First-principles data

r2SCAN with HSE06 band edges run on triclinic Sr₂Sc₂(B₂O₅)(BO₃)₂ (P-1, triclinic), O vacancy (V_O), site 2i at 0.04 0.24 0.56 finished: transition level above valence band (+2/0) = 3.76 eV, transition level below conduction band (+2/0) = 2.71 eV, transition level above valence band (0/-1) = 5.36 eV, transition level below conduction band (0/-1) = 1.11 eV, transition level above valence band (-1/-2) = 5.61 eV, transition level below conduction band (-1/-2) = 0.85 eV
DFT (r2SCAN) run on tetragonal Ti₃VPt₁₂ (P4/mmm, tetragonal) finished: states at the Fermi level per eV per atom of its element (Ti 3d) = 0.25, states at the Fermi level per eV per atom of its element (V 3d) = 0.92, states at the Fermi level per eV per atom of its element (Pt 5d) = 0.32
r2SCAN+rVV10 run on RbHgICl2 (Pmmn) finished: quadrupole coupling size (I) = 1237 MHz, highest NQR line (I) = 371 MHz, field gradient Vzz (Cl) = 12.8 ×10²¹ V/m², field gradient's asymmetry (Cl) = 0.07, quadrupole coupling size (Cl) = 25.2 MHz, highest NQR line (Cl) = 12.6 MHz
DFT (PBEsol) run on orthorhombic Ba₅SSe₄ (Immm, orthorhombic), +1.6% uniaxial strain along [010] finished: lowest optical phonon at the zone centre (negative if imaginary) = 48.34 cm⁻¹, mean electronic relative permittivity = 5.362, long-wavelength refractive index (mean over directions) = 2.316
DFT (r2SCAN) run on monoclinic La₂IrGe₂ (C2/m, monoclinic) finished: formation energy = -0.9 eV/atom
hybrid DFT (HSE06) run on monoclinic Ag₃PO₄ (C2/c, monoclinic) finished: computed least direct gap = 2.40 eV, computed band gap with spin-orbit coupling = 1.77 eV
r2SCAN+U+rVV10 run on tetragonal Rb₂WOCl₅ (I4mm, tetragonal) finished: electron mass (in the ab plane) = 5.3 m_e, electron mass (along c) = 2.7 m_e
r2SCAN+U run on monoclinic MnGe₂F₆ (C2/c, monoclinic) finished: nearest neighbours (Ge–F) = 1.84 Å, nearest neighbours (Mn–F) = 2.12 Å
r2SCAN with HSE06 band edges run on CaGe(BO3)2 (R-3), F on O's site, in the growth that favours it most finished: formation energy with Fermi level at valence band top (charge +1) = -2.07 eV, formation energy with Fermi level at valence band top (charge 0) = 2.97 eV, formation energy with Fermi level at valence band top (charge -1) = 7.57 eV
HSE06 + SOC run on chalcopyrite MgGeP₂, p-type transport finished: highest power factor over relaxation time (with a coefficient of at least 100 microvolt per K, 300 K) = 10 ×10¹⁰ W/(m K² s)
r2SCAN+rVV10 run on monoclinic K₂La₂SnS₆ (C2/m, monoclinic) finished: volume = 29 Å³/atom
DFT (r2SCAN) run on double perovskite Ba₂DySbO₆, electron self-trapping finished: trapping energy = 0.63 eV, level below conduction band = 2.11 eV, distortion energy = 1.48 eV
DFT (r2SCAN) run on MgIrSi (Pnma) finished: field gradient Vzz (Mg) = -1.30 ×10²¹ V/m², field gradient's asymmetry (Mg) = 0.14, quadrupole coupling size (Mg) = 6.26 MHz, highest NQR line (Mg) = 1.87 MHz, field gradient Vzz (Si) = 3.75 ×10²¹ V/m², field gradient's asymmetry (Si) = 0.33
r2SCAN+rVV10 run on P-3m1 CaMg2Bi2(0001) on Fm-3m PbS(111) finished: work of separation = 0.86 J/m², shortest distance across = 2.47 Å
r2SCAN+rVV10 with HSE06 band edges run on orthorhombic SrCaSn (100)/cubic ZnS (110) heterointerface finished: valence offset (film less substrate) = 2.32 eV, conduction offset (film less substrate) = -0.46 eV
DFT (r2SCAN) run on CrNiRh2 (P4/mmm) finished: absorption of a small sphere in water (400 to 700 nm) = 7.9 μm²/μm³, absorption of a small sphere in water (700 to 1350 nm) = 3.5 μm²/μm³
DFT (r2SCAN) run on orthorhombic Hf₂Sc₄CuAu (Pmmm, orthorhombic), 2 + 2 superlattice finished: density = 7.974 g/cm³, mean distance to the nearest neighbour = 2.945 Å, lattice constant a = 3.211 Å, lattice constant b = 8.123 Å, lattice constant c = 12.73 Å, mean distance from Cu to its 12 nearest neighbours = 2.964 Å
DFT (r2SCAN) run on Ta3Pb (I-42m), -4.5% biaxial strain in the (110) plane finished: lattice constant a = 10.72 Å, lattice constant c = 5.444 Å, density = 16.01 g/cm³, mean distance to the nearest neighbour = 2.752 Å, shortest distance from Ta to its first shell of neighbours = 2.638 Å, longest distance from Ta to its first shell of neighbours = 3.325 Å
hybrid DFT (HSE06) run on orthorhombic YF3 (Pnma), (101) surface, ending in F over F, from the bulk band edges finished: surface ionization energy = 10.8 eV
DFT (PBE) run on monoclinic Li₂WO₃(TeO₃) (P2₁/c, monoclinic) finished: formation energy = -1.9 eV/atom
hybrid DFT (HSE06) run on cubic Ca₂AuBi (Fm-3m, cubic), -0.75% biaxial strain in the (001) plane finished: computed band gap = 0.0 eV
DFT (r2SCAN) run on Mo₀.₁₂₅Nb₁.₈₇₅O₅ (C2/c, monoclinic), random substitutional alloy finished: mixing energy = 4.9 meV/atom, interaction parameter = 0.291 eV per shared site, net spin moment = 0.02 μB/atom, density = 5.24 g/cm³, volume above Vegard's law = 0.0 %
SCAN+rVV10 run on orthorhombic PF₃ (Ama2, orthorhombic), at 0.5 GPa finished: computed smallest direct gap = 6.225 eV
DFT (r2SCAN) run on SrMgCu2 (Pmmn) finished: reflectance (450 nm) = 62 %, reflectance (550 nm) = 71 %, reflectance (633 nm) = 76 %, reflectance (650 nm) = 76 %